First-principles data

Q: What does r2SCAN meta-GGA give for NaAsF6 [I4/m, No. 87]?
A: The total spin moment is 0.00 μB per formula unit.

Q: What does r2SCAN meta-GGA give for Ti4MoCo [Amm2, No. 38] (remark: the magnetic order is undecided)?
A: The total spin moment per formula unit is 0.00 μB.

Q: What does r2SCAN meta-GGA give for Ta6IrAu [Pm-3, No. 200]?
A: The magnetic moment is 0.00 μB per formula unit.

Q: What does r2SCAN meta-GGA give for Ni4Rh3Ir [C2/m, No. 12]?
A: The magnetic moment per formula unit is 7.03 μB.

Task: estimate the r2SCAN+rVV10 result for ThReZn [Imma, No. 74].
Answer: total magnetic moment 0.00 μB per formula unit

Task: estimate the r2SCAN meta-GGA result for Mg3CrH7 [Cmcm, No. 63].
Answer: magnetic moment 1.00 μB per formula unit

Q: What does r2SCAN meta-GGA give for Fe4Ni5 [I4/mmm, No. 139]?
A: The magnetic moment is 15.6 μB/formula unit.

Q: What does revPBE+D3 give for MnP-type CrAs (remark: in its own antiferromagnetic order)?
A: The magnetic moment is 0.00 μB per formula unit.

Q: What does r2SCAN meta-GGA give for CaRhO3 [C2/m, No. 12] (remark: the magnetic order is undecided)?
A: The magnetic moment is 1.0 μB per formula unit.

Q: What does DFT-LDA give for IrO2 [P4_2/mnm, No. 136]?
A: The magnetic moment is 0.00 μB/formula unit.

Q: What does r2SCAN+U give for Ti11IrO24 [C2, No. 5] (remark: the magnetic order is undecided)?
A: The total magnetic moment is 1.00 μB per formula unit.

Task: estimate the r2SCAN+rVV10 result for MnPtCoAl [F-43m].
Answer: net magnetic moment 5.01 μB per formula unit

Q: What does r2SCAN+rVV10 give for Ag8RuSb7S8 [P1, No. 1] (remark: the magnetic order is undecided)?
A: The net magnetic moment is 1.00 μB/formula unit.

Q: What does HSE06+D3 give for GaS [R3m, No. 160]?
A: The magnetic moment is 0.00 μB per formula unit.

Q: What does GGA-PBEsol give for Li3CuF6 [R3, No. 146] (remark: doubtful: the cells may be in different spin or electronic states, so their differences needn't come from the stated change)?
A: The total magnetic moment is 2.0 μB per formula unit.

Task: estimate the r2SCAN meta-GGA result for wurtzite AgBr [P6_3mc, No. 186].
Answer: total spin moment per formula unit 0.00 μB

Q: What does r2SCAN meta-GGA give for tetragonal Zn3P2?
A: The net magnetisation per formula unit is 0.00 μ_B.

Task: estimate the r2SCAN+rVV10 result for Si2Te3 [P-31m].
Answer: magnetic moment 0.00 μB/formula unit

Q: What does GGA-PBEsol give for TaMnRu6 [P4/mmm, No. 123] (remark: another spin order may be lower)?
A: The total magnetic moment is 0.89 μB per formula unit.

Task: estimate the HSEsol result for KMgInAs2 [I-4m2, No. 119].
Answer: total magnetic moment 0.00 μB per formula unit

Task: estimate the r2SCAN meta-GGA result for Cs2PtH6 [Fm-3m, No. 225].
Answer: magnetic moment 0.00 μB/formula unit

Q: What does r2SCAN meta-GGA give for MgV2O6 [C2/c]?
A: The net magnetic moment is 0.00 μB per formula unit.

Task: estimate the GGA-PBEsol result for MnPd7 [Fm-3m] (remark: not the ground state; doubtful: two programs disagree under PBEsol).
Answer: magnetic moment per formula unit 5.58 μB

Task: estimate the r2SCAN+D4 result for SiTeS [P2_1/c, No. 14].
Answer: magnetic moment 0.00 μB/formula unit